At the DFT (r2SCAN) level, monoclinic Ta2O5 (space group #12) shows a calculated VBM–CBM gap of 2.8 eV. In experiments on Ta2O5 (phase not stated), the band gap is 4.1 eV (approximate value).

At the HSE06 with spin-orbit coupling level, tetragonal BiOI (space group P4/nmm) shows a calculated VBM–CBM gap of 1.9 eV. In experiments on it, the band gap is 1.74 eV (matlockite, indirect).